[RPBE] CaMgSi (Pnma), (100) surface: RPBE E_ads(N2, molecular) = -0.20 eV